Computed values

Hf₃TaV₈ [P3m1] by DFT-r2SCAN -> calculated band gap with SOC 0.00 eV
ordered In₀.₅Al₀.₅N [P4̄m2], at 3 GPa by DFT-PBEsol (remark: doubtful) -> orientationally averaged electronic relative permittivity εr,∞ 6.268, Tr(κL)/3 at 300 K 112.1 W/m·K, lattice thermal conductivity κ⊥ (normal to c) at 300 K 126.4 W/m·K, κL,c(300 K) 83.43 W/m·K, direction-averaged lattice contribution to the thermal conductivity at 300 K with every element isotopically pure 113.5 W/m·K, polarization-averaged long-wavelength refractive index 2.504
Ru₂GaSn [P4/mmm] by DFT-r2SCAN -> ρλ along the worst axis 11.5 ×10⁻¹⁶ Ω m²
Ni3S [C2/m] by DFT-r2SCAN (remark: metallic, and in good metals electrons carry most of the heat) -> B/G ratio 3.00, longitudinal speed of sound 5.45 km s⁻¹, shear wave velocity 2.62 km s⁻¹, average sound velocity 2.94 km s⁻¹, Debye temperature TD 386 K, glass limit of κ_lat 1.2 W/m·K
4H-SiC, complex of a substitutional vanadium impurity at the Si site and a substitutional F impurity at the C site by DFT-HSE06 (remark: F_C–V_Si(+4) may not be converged) -> (4+/3+) thermodynamic transition level above the valence band edge 0.14 eV, (4+/3+) thermodynamic transition level below the conduction band edge 3.00 eV
Y3GeO2 [Immm] by DFT-r2SCAN -> average Y Bader charge 1.75 e, average Ge Bader charge -2.14 e, average O Bader charge -1.55 e
C₄H₁₆In₂N₂S₇Sb₂ [C2/c] by r²SCAN+rVV10 -> electric field gradient (EFG) Vzz at nitrogen nuclei -1.68 ×10²¹ V/m², η of the EFG at N 0.99, abs(CQ) for N 0.828 MHz, highest-frequency N NQR line 0.825 MHz, electric field gradient (EFG) Vzz at indium nuclei 3.85 ×10²¹ V/m², η of the EFG at In 1
Na₄UO₅(110) surface [I4/m], top layer Na, then O, from the bulk band edges by DFT-r2SCAN -> surface ionization potential 4.54 eV